Calculated properties

| formula | symmetry | theory | result |
|---|---|---|---|
| RbK₂GdF₆ | C2/m | r2SCAN | average Bader volume of Rb 26.8 Å^3; average Bader volume of K 21.6 Å^3; average Bader volume of Gd 14.8 Å^3; average Bader volume of F 19.2 Å^3 |
| β-SnB₄O₇ | - | r2SCAN | average Bader volume of Sn 18.1 Å^3; average Bader volume of B 1.2 Å^3; average Bader volume of O 11.4 Å^3 |